- potassium orthonitrate (Pnma, no. 62): DFT (r2SCAN) electric field gradient Vzz at N 0.176 ×10²¹ V/m², asymmetry parameter of the electric field gradient at N 0.87, absolute value of the nuclear quadrupole coupling constant of nitrogen 0.087 MHz, highest N NQR frequency 0.084 MHz
- Sn3Te2Se (Immm, no. 71): r2SCAN+rVV10 electric field gradient Vzz at Te -2.31 ×10²¹ V/m², asymmetry parameter of the electric field gradient at Te 0.46, electric field gradient Vzz at Se 3.42 ×10²¹ V/m²